1. ThReCN₂ in P4/mmm: HSE06, intrinsic part, bands filled at 300 K spin Hall conductivity in HSE06 -171 ħ/e S/cm, spin Hall conductivity in HSE06 with the spin along its own flow 126 ħ/e S/cm